crystal; space group; method; bulk modulus by the RPA [GPa]
rhombohedral Zr₂Ta₃W; R3̄m; the RPA on the bulk modulus (on r2SCAN's orbitals); 169
monoclinic Hf₂ZrO; Cc; the RPA on the bulk modulus (on r2SCAN's orbitals); 155